Computed values

| formula | symmetry | functional | result |
|---|---|---|---|
| orthorhombic Al₂SSe₂ | #44 | LDA | unit cell volume (10 atoms) 227.5 Å³ |
| monoclinic Cu₂HfTe₃ (copper hafnium telluride) | #12 | r2SCAN+rVV10 | unit cell volume 587.5 Å³; number of formula units Z 4 |